Simulation summary

In2Nb3Se4S2 (P-6m2) | r2SCAN+rVV10 | energy above hull (E$_{hull}$) 55 meV/atom | cohesion energy 4.81 eV per atom | electronic density of states at the Fermi level N(E$_F$) 0.31 per eV per atom | unenhanced Sommerfeld coefficient γ 8.0 mJ/(mol K²) | volumetric mass density 6.17 g cm⁻³
CoRh2Se6 (C2/m) | r²SCAN | energy above hull (E$_{hull}$) 21 meV/atom | cohesion energy 3.85 eV per atom | electronic density of states at the Fermi level N(E$_F$) 0.24 per eV per atom | unenhanced Sommerfeld coefficient γ 5.04 mJ/(mol K²) | volumetric mass density 7.33 g cm⁻³
NbZn2Ga (P4/mmm) | r²SCAN | energy above hull (E$_{hull}$) 0.0 meV/atom | cohesion energy 3.37 eV per atom | electronic density of states at the Fermi level N(E$_F$) 0.20 per eV per atom | unenhanced Sommerfeld coefficient γ 1.88 mJ/(mol K²) | volumetric mass density 8.14 g cm⁻³
MgV$_2$Rh$_9$ (P4/mmm) | r²SCAN | energy above hull (E$_{hull}$) 10 meV/atom | cohesion energy 5.36 eV per atom | electronic density of states at the Fermi level N(E$_F$) 0.81 per eV per atom | unenhanced Sommerfeld coefficient γ 22.9 mJ/(mol K²) | volumetric mass density 10.62 g cm⁻³
Ca$_3$In$_2$ (C2/c) | r²SCAN | energy above hull (E$_{hull}$) 16 meV/atom | cohesion energy 2.71 eV per atom | electronic density of states at the Fermi level N(E$_F$) 0.58 per eV per atom | unenhanced Sommerfeld coefficient γ 6.85 mJ/(mol K²) | volumetric mass density 3.72 g cm⁻³
YAuGa$_4$ (Cmcm) | r²SCAN | energy above hull (E$_{hull}$) 78 meV/atom | cohesion energy 3.58 eV per atom | electronic density of states at the Fermi level N(E$_F$) 0.31 per eV per atom | unenhanced Sommerfeld coefficient γ 4.44 mJ/(mol K²) | volumetric mass density 8.28 g cm⁻³ | formation energy E$_f$ calculated with spin–orbit coupling (SOC) -0.448 eV per atom
Ca$_4$LaAu$_5$ (P4/mmm) | r²SCAN | energy above hull (E$_{hull}$) 43 meV/atom | cohesion energy 3.76 eV per atom | electronic density of states at the Fermi level N(E$_F$) 0.68 per eV per atom | unenhanced Sommerfeld coefficient γ 15.9 mJ/(mol K²) | volumetric mass density 8.82 g cm⁻³ | formation energy E$_f$ calculated with spin–orbit coupling (SOC) -0.830 eV per atom
V$_2$MoPd (P4/mmm) | r²SCAN | energy above hull (E$_{hull}$) 75 meV/atom | cohesion energy 4.89 eV per atom | electronic density of states at the Fermi level N(E$_F$) 0.96 per eV per atom | unenhanced Sommerfeld coefficient γ 9.04 mJ/(mol K²) | volumetric mass density 8.77 g cm⁻³
CaPt$_2$Zn$_2$ (I4/mmm) | r²SCAN | energy above hull (E$_{hull}$) 38 meV/atom | cohesion energy 4.04 eV per atom | electronic density of states at the Fermi level N(E$_F$) 0.30 per eV per atom | unenhanced Sommerfeld coefficient γ 3.50 mJ/(mol K²) | volumetric mass density 10.16 g cm⁻³ | formation energy E$_f$ calculated with spin–orbit coupling (SOC) -0.740 eV per atom
CrMnRhZn (F$\bar{4}$3m) | r²SCAN | energy above hull (E$_{hull}$) 25 meV/atom | cohesion energy 3.71 eV per atom | electronic density of states at the Fermi level N(E$_F$) 0.35 per eV per atom | unenhanced Sommerfeld coefficient γ 3.32 mJ/(mol K²) | volumetric mass density 8.24 g cm⁻³
Hf$_2$FePd (P4/mmm) | r²SCAN | energy above hull (E$_{hull}$) 111 meV/atom | cohesion energy 5.72 eV per atom | electronic density of states at the Fermi level N(E$_F$) 0.75 per eV per atom | unenhanced Sommerfeld coefficient γ 7.04 mJ/(mol K²) | volumetric mass density 12.64 g cm⁻³ | formation energy E$_f$ calculated with spin–orbit coupling (SOC) -0.358 eV per atom
CuGeP$_2$ (I$\bar{4}$2d) | r²SCAN | energy above hull (E$_{hull}$) 60 meV/atom | cohesion energy 3.72 eV per atom | electronic density of states at the Fermi level N(E$_F$) 0.55 per eV per atom | unenhanced Sommerfeld coefficient γ 5.16 mJ/(mol K²) | volumetric mass density 4.43 g cm⁻³
PuAgGa (P-6m2) | r²SCAN | energy above hull (E$_{hull}$) 0.0 meV/atom | cohesion energy 3.34 eV per atom | electronic density of states at the Fermi level N(E$_F$) 0.63 per eV per atom | unenhanced Sommerfeld coefficient γ 4.47 mJ/(mol K²) | volumetric mass density 11.32 g cm⁻³ | formation energy E$_f$ calculated with spin–orbit coupling (SOC) -0.341 eV per atom
Ba$_3$Sr$_3$ZnIn$_2$ (P$\bar{6}$2m) | r²SCAN | energy above hull (E$_{hull}$) 100 meV/atom | cohesion energy 2.23 eV per atom | electronic density of states at the Fermi level N(E$_F$) 0.90 per eV per atom | unenhanced Sommerfeld coefficient γ 19.17 mJ/(mol K²) | volumetric mass density 4.24 g cm⁻³
ordered Ba$_{0.5}$Sr$_{0.5}$CuAs$_2$ (Amm2) | r²SCAN | energy above hull (E$_{hull}$) 34 meV/atom | cohesion energy 3.61 eV per atom | electronic density of states at the Fermi level N(E$_F$) 0.27 per eV per atom | unenhanced Sommerfeld coefficient γ 2.56 mJ/(mol K²) | volumetric mass density 6.14 g cm⁻³
Nb$_5$B$_2$As (I4/mcm) | r²SCAN | energy above hull (E$_{hull}$) 0.0 meV/atom | cohesion energy 6.68 eV per atom | electronic density of states at the Fermi level N(E$_F$) 0.25 per eV per atom | unenhanced Sommerfeld coefficient γ 4.64 mJ/(mol K²) | volumetric mass density 8.14 g cm⁻³